Simulation summary

[r2SCAN] PaAl3 (P6_3/mmc, #194): unit-cell volume = 155.4 Å³, number of formula units Z = 2
[PBE] tungsten digermanide (I4/mmm, #139): cell volume V = 93.57 Å³, number of atoms in the cell = 6, volume per atom = 15.60 Å³
[r2SCAN+rVV10] BiIn4Te3 (R-3m): cell volume V (hexagonal axes) = 713.5 Å³, number of formula units Z = 3, volume per atom = 29.73 Å³
[PBE] InGaSb2 (P3m1, #156): volume of the conventional unit cell = 132.3 Å³, number of formula units Z = 1, volume per atom = 33.08 Å³